DFT results

a dielectric-dependent hybrid + spin-orbit coupling predicts that β-Ga2O3/β-Al0.5In0.5GaO3 on β-Al0.5In0.5GaO3(010) (remark: this method failed a lab check: barrier for holes) has a valence band discontinuity ΔE$_{v}$ (positive if higher in the first layer) of -0.131 eV.